[r²SCAN+rVV10] C18H20N2O14S2 in P-1: 11 component of the elastic stiffness tensor in Voigt notation = 38.2 GPa, 12 component of the elastic stiffness tensor in Voigt notation = 14.2 GPa, 13 component of the elastic stiffness tensor in Voigt notation = 15.9 GPa, 22 component of the elastic stiffness tensor in Voigt notation = 22.6 GPa, 23 component of the elastic stiffness tensor in Voigt notation = 15.2 GPa, 33 component of the elastic stiffness tensor in Voigt notation = 41.0 GPa
[r2SCAN meta-GGA] Nb3Mn2Fe in P4/mmm: 11 component of the elastic stiffness tensor in Voigt notation = 387 GPa, 12 component of the elastic stiffness tensor in Voigt notation = 120 GPa, 13 component of the elastic stiffness tensor in Voigt notation = 141 GPa, 33 component of the elastic stiffness tensor in Voigt notation = 334 GPa, 44 component of the elastic stiffness tensor in Voigt notation = 72.7 GPa, 66 component of the elastic stiffness tensor in Voigt notation = 62.4 GPa
[r2SCAN meta-GGA] monoclinic Ba-Zn-In compound Ba2Zn3In2 in C2/m: 46 component of the elastic stiffness tensor in Voigt notation = 2.7 GPa
[r²SCAN+U] ZnCr2TiO6 in R3: 15 component of the elastic stiffness tensor in Voigt notation = -4.5 GPa
[r²SCAN+rVV10] triclinic C14H15O22S4Sc3 in P-1: 24 component of the elastic stiffness tensor in Voigt notation = 4.1 GPa, 25 component of the elastic stiffness tensor in Voigt notation = -1.3 GPa, 26 component of the elastic stiffness tensor in Voigt notation = -11.2 GPa, 34 component of the elastic stiffness tensor in Voigt notation = 0.6 GPa, 35 component of the elastic stiffness tensor in Voigt notation = 0.6 GPa, 36 component of the elastic stiffness tensor in Voigt notation = -3.7 GPa
[r²SCAN+rVV10] MgRh2Bi4 in R-3m: 11 component of the elastic stiffness tensor in Voigt notation = 110 GPa, 12 component of the elastic stiffness tensor in Voigt notation = 74.0 GPa, 13 component of the elastic stiffness tensor in Voigt notation = 66.1 GPa, 33 component of the elastic stiffness tensor in Voigt notation = 94.4 GPa, 44 component of the elastic stiffness tensor in Voigt notation = 38.4 GPa, 14 component of the elastic stiffness tensor in Voigt notation = -10.6 GPa
[r²SCAN+rVV10] C9H10N4O2 in P-1: 44 component of the elastic stiffness tensor in Voigt notation = 7.3 GPa, 55 component of the elastic stiffness tensor in Voigt notation = 7.1 GPa, 66 component of the elastic stiffness tensor in Voigt notation = 10.1 GPa, 14 component of the elastic stiffness tensor in Voigt notation = -4.3 GPa, 15 component of the elastic stiffness tensor in Voigt notation = -0.7 GPa, 16 component of the elastic stiffness tensor in Voigt notation = 1.8 GPa
[r²SCAN+U] orthorhombic CeB2O4F in Pbca: 11 component of the elastic stiffness tensor in Voigt notation = 132 GPa, 12 component of the elastic stiffness tensor in Voigt notation = 42.1 GPa, 13 component of the elastic stiffness tensor in Voigt notation = 34.8 GPa, 22 component of the elastic stiffness tensor in Voigt notation = 166 GPa, 23 component of the elastic stiffness tensor in Voigt notation = 88.1 GPa, 33 component of the elastic stiffness tensor in Voigt notation = 187 GPa
[r2SCAN meta-GGA] monoclinic Ir-Zn compound Ir2Zn5 in C2/c: 11 component of the elastic stiffness tensor in Voigt notation = 175 GPa, 12 component of the elastic stiffness tensor in Voigt notation = 79.9 GPa, 13 component of the elastic stiffness tensor in Voigt notation = 77.2 GPa, 22 component of the elastic stiffness tensor in Voigt notation = 183 GPa, 23 component of the elastic stiffness tensor in Voigt notation = 125 GPa, 33 component of the elastic stiffness tensor in Voigt notation = 232 GPa
[r2SCAN meta-GGA] orthorhombic Mg-Cu-Al compound MgCuAl4 in Cmcm: 11 component of the elastic stiffness tensor in Voigt notation = 144 GPa, 12 component of the elastic stiffness tensor in Voigt notation = 36.3 GPa, 13 component of the elastic stiffness tensor in Voigt notation = 60.2 GPa, 22 component of the elastic stiffness tensor in Voigt notation = 182 GPa, 23 component of the elastic stiffness tensor in Voigt notation = 65.4 GPa, 33 component of the elastic stiffness tensor in Voigt notation = 119 GPa
[r2SCAN meta-GGA] monoclinic Zr-Ni-Al compound Zr3Ni4Al2 in C2/m: 46 component of the elastic stiffness tensor in Voigt notation = 8.9 GPa
[r²SCAN+U] CuCoF6 in P-1: 44 component of the elastic stiffness tensor in Voigt notation = 66.2 GPa, 55 component of the elastic stiffness tensor in Voigt notation = 61.9 GPa, 66 component of the elastic stiffness tensor in Voigt notation = 46.3 GPa, 14 component of the elastic stiffness tensor in Voigt notation = -27.9 GPa, 15 component of the elastic stiffness tensor in Voigt notation = -0.6 GPa, 16 component of the elastic stiffness tensor in Voigt notation = 3.2 GPa
[r2SCAN meta-GGA] trigonal SnNb6S8 (tin niobium sulfide) in P-3: 11 component of the elastic stiffness tensor in Voigt notation = 164 GPa, 12 component of the elastic stiffness tensor in Voigt notation = 59.5 GPa, 13 component of the elastic stiffness tensor in Voigt notation = 65.5 GPa, 33 component of the elastic stiffness tensor in Voigt notation = 245 GPa, 44 component of the elastic stiffness tensor in Voigt notation = 71.4 GPa, 14 component of the elastic stiffness tensor in Voigt notation = 2.4 GPa
[r²SCAN+rVV10] triclinic GaCuCOCl4 in P-1: 44 component of the elastic stiffness tensor in Voigt notation = 6.9 GPa, 55 component of the elastic stiffness tensor in Voigt notation = 1.8 GPa, 66 component of the elastic stiffness tensor in Voigt notation = 3.5 GPa, 14 component of the elastic stiffness tensor in Voigt notation = -1.0 GPa, 15 component of the elastic stiffness tensor in Voigt notation = 0.4 GPa, 16 component of the elastic stiffness tensor in Voigt notation = -0.5 GPa
[r2SCAN meta-GGA] cubic CaCu4Ge (calcium copper germanide) in F-43m: 11 component of the elastic stiffness tensor in Voigt notation = 142 GPa, 12 component of the elastic stiffness tensor in Voigt notation = 81.6 GPa, 44 component of the elastic stiffness tensor in Voigt notation = 48.8 GPa
[r²SCAN+U] rhombohedral Ag2MnB2O6 in R-3: 11 component of the elastic stiffness tensor in Voigt notation = 257 GPa, 12 component of the elastic stiffness tensor in Voigt notation = 73.2 GPa, 13 component of the elastic stiffness tensor in Voigt notation = 95.0 GPa, 33 component of the elastic stiffness tensor in Voigt notation = 152 GPa, 44 component of the elastic stiffness tensor in Voigt notation = 16.7 GPa, 14 component of the elastic stiffness tensor in Voigt notation = -14.1 GPa
[r2SCAN meta-GGA] tetragonal W-Mo-Cr compound W6MoCr in P4/mmm: 11 component of the elastic stiffness tensor in Voigt notation = 496 GPa, 12 component of the elastic stiffness tensor in Voigt notation = 226 GPa, 13 component of the elastic stiffness tensor in Voigt notation = 191 GPa, 33 component of the elastic stiffness tensor in Voigt notation = 534 GPa, 44 component of the elastic stiffness tensor in Voigt notation = 134 GPa, 66 component of the elastic stiffness tensor in Voigt notation = 172 GPa
[r²SCAN+rVV10] orthorhombic Tl2PdSe2 (thallium palladium selenide) in Pbam: 11 component of the elastic stiffness tensor in Voigt notation = 49.6 GPa, 12 component of the elastic stiffness tensor in Voigt notation = 38.3 GPa, 13 component of the elastic stiffness tensor in Voigt notation = 34.0 GPa, 22 component of the elastic stiffness tensor in Voigt notation = 45.9 GPa, 23 component of the elastic stiffness tensor in Voigt notation = 33.4 GPa, 33 component of the elastic stiffness tensor in Voigt notation = 92.9 GPa
[r2SCAN meta-GGA] tetragonal Sr-Pd-Au-Al compound Sr2PdAu3Al4 in P-4m2: 11 component of the elastic stiffness tensor in Voigt notation = 136 GPa, 12 component of the elastic stiffness tensor in Voigt notation = 41.3 GPa, 13 component of the elastic stiffness tensor in Voigt notation = 71.0 GPa, 33 component of the elastic stiffness tensor in Voigt notation = 110 GPa, 44 component of the elastic stiffness tensor in Voigt notation = 31.8 GPa, 66 component of the elastic stiffness tensor in Voigt notation = 20.7 GPa
[r2SCAN meta-GGA] TaFeRuAl in F-43m: 11 component of the elastic stiffness tensor in Voigt notation = 444 GPa, 12 component of the elastic stiffness tensor in Voigt notation = 148 GPa, 44 component of the elastic stiffness tensor in Voigt notation = 148 GPa
[r²SCAN+U] triclinic Mo2P3O12 in P-1: 44 component of the elastic stiffness tensor in Voigt notation = 57.5 GPa, 55 component of the elastic stiffness tensor in Voigt notation = 54.0 GPa, 66 component of the elastic stiffness tensor in Voigt notation = 52.1 GPa, 14 component of the elastic stiffness tensor in Voigt notation = -5.0 GPa, 15 component of the elastic stiffness tensor in Voigt notation = -4.2 GPa, 16 component of the elastic stiffness tensor in Voigt notation = -0.1 GPa
[r2SCAN meta-GGA] monoclinic RhBiAs (rhodium bismuth arsenide) in P21/c: 11 component of the elastic stiffness tensor in Voigt notation = 203 GPa, 12 component of the elastic stiffness tensor in Voigt notation = 71.3 GPa, 13 component of the elastic stiffness tensor in Voigt notation = 66.9 GPa, 22 component of the elastic stiffness tensor in Voigt notation = 244 GPa, 23 component of the elastic stiffness tensor in Voigt notation = 61.4 GPa, 33 component of the elastic stiffness tensor in Voigt notation = 203 GPa
[r2SCAN meta-GGA] tetragonal Hf-Pt-Cu compound HfPt2Cu in I4/mmm: 11 component of the elastic stiffness tensor in Voigt notation = 272 GPa, 12 component of the elastic stiffness tensor in Voigt notation = 185 GPa, 13 component of the elastic stiffness tensor in Voigt notation = 179 GPa, 33 component of the elastic stiffness tensor in Voigt notation = 320 GPa, 44 component of the elastic stiffness tensor in Voigt notation = 103 GPa, 66 component of the elastic stiffness tensor in Voigt notation = 137 GPa
[r2SCAN meta-GGA] tetragonal Mg-Ti-Pt-Bi compound MgTiPt2Bi2 in I-42d: 11 component of the elastic stiffness tensor in Voigt notation = 157 GPa, 12 component of the elastic stiffness tensor in Voigt notation = 85.8 GPa, 13 component of the elastic stiffness tensor in Voigt notation = 83.5 GPa, 33 component of the elastic stiffness tensor in Voigt notation = 164 GPa, 44 component of the elastic stiffness tensor in Voigt notation = 46.9 GPa, 66 component of the elastic stiffness tensor in Voigt notation = 40.2 GPa
[r2SCAN meta-GGA] orthorhombic Nb-Fe-Ni-Rh compound NbFeNiRh in Pmmm: 44 component of the elastic stiffness tensor in Voigt notation = 139 GPa, 55 component of the elastic stiffness tensor in Voigt notation = 125 GPa, 66 component of the elastic stiffness tensor in Voigt notation = 162 GPa
[r2SCAN meta-GGA] hexagonal Ca2Au6Si3 (calcium gold silicide) in P-62m: 11 component of the elastic stiffness tensor in Voigt notation = 146 GPa, 12 component of the elastic stiffness tensor in Voigt notation = 87.3 GPa, 13 component of the elastic stiffness tensor in Voigt notation = 58.2 GPa, 33 component of the elastic stiffness tensor in Voigt notation = 142 GPa, 44 component of the elastic stiffness tensor in Voigt notation = 20.8 GPa
[r²SCAN+U] triclinic NiP2TeO8 in P-1: 44 component of the elastic stiffness tensor in Voigt notation = 20.3 GPa, 55 component of the elastic stiffness tensor in Voigt notation = 36.3 GPa, 66 component of the elastic stiffness tensor in Voigt notation = 16.7 GPa, 14 component of the elastic stiffness tensor in Voigt notation = -3.8 GPa, 15 component of the elastic stiffness tensor in Voigt notation = 7.6 GPa, 16 component of the elastic stiffness tensor in Voigt notation = 8.3 GPa
[r2SCAN meta-GGA] trigonal BaAl2Ti2O8 (barium aluminum titanium oxide) in P-3: 11 component of the elastic stiffness tensor in Voigt notation = 133 GPa, 12 component of the elastic stiffness tensor in Voigt notation = 64.4 GPa, 13 component of the elastic stiffness tensor in Voigt notation = 52.1 GPa, 33 component of the elastic stiffness tensor in Voigt notation = 102 GPa, 44 component of the elastic stiffness tensor in Voigt notation = 24.1 GPa, 14 component of the elastic stiffness tensor in Voigt notation = 3.1 GPa
[r²SCAN+U] monoclinic Ba7MnFe6F34 (barium manganese iron fluoride) in C2/m: 44 component of the elastic stiffness tensor in Voigt notation = 23.0 GPa, 55 component of the elastic stiffness tensor in Voigt notation = 21.3 GPa, 66 component of the elastic stiffness tensor in Voigt notation = 32.9 GPa, 15 component of the elastic stiffness tensor in Voigt notation = 2.2 GPa, 25 component of the elastic stiffness tensor in Voigt notation = -0.3 GPa, 35 component of the elastic stiffness tensor in Voigt notation = -1.4 GPa
[r2SCAN meta-GGA] monoclinic Zr4CoCuP2 (zirconium cobalt copper phosphide) in Pm: 11 component of the elastic stiffness tensor in Voigt notation = 292 GPa, 12 component of the elastic stiffness tensor in Voigt notation = 94.8 GPa, 13 component of the elastic stiffness tensor in Voigt notation = 83.5 GPa, 22 component of the elastic stiffness tensor in Voigt notation = 260 GPa, 23 component of the elastic stiffness tensor in Voigt notation = 113 GPa, 33 component of the elastic stiffness tensor in Voigt notation = 234 GPa
[r2SCAN meta-GGA] CaAu2Sn2 in C2/m: 46 component of the elastic stiffness tensor in Voigt notation = -2.5 GPa
[r2SCAN meta-GGA] orthorhombic Sc-Zr-Al compound ScZrAl2 in Pmmm: 11 component of the elastic stiffness tensor in Voigt notation = 149 GPa, 12 component of the elastic stiffness tensor in Voigt notation = 71.3 GPa, 13 component of the elastic stiffness tensor in Voigt notation = 59.7 GPa, 22 component of the elastic stiffness tensor in Voigt notation = 126 GPa, 23 component of the elastic stiffness tensor in Voigt notation = 78.6 GPa, 33 component of the elastic stiffness tensor in Voigt notation = 142 GPa